Calculations on La₃Ga₁₁ (space group Immm) with DFT (r2SCAN) yield a CIELAB lightness L* of 84, an a* (CIELAB colour) of 1, a b* of 1 and a chroma C* of 2.

Calculations on ordered HgSn₀.₅Si₀.₅As₂ (space group I4̄) with r2SCAN+rVV10 yield a CIELAB lightness L* of 70, an a* (CIELAB colour) of 4, a b* of -1 and a chroma C* of 4.

Calculations on Y₂NiRu (space group Fm3̄m) with DFT (r2SCAN) yield a CIELAB lightness L* of 73, an a* (CIELAB colour) of 3, a b* of 3 and a chroma C* of 4.

With DFT (r2SCAN), we obtain for RuGe (space group Pnma) a CIELAB lightness L* of 75, an a* (CIELAB colour) of 0.00, a b* of -1 and a chroma C* of 1.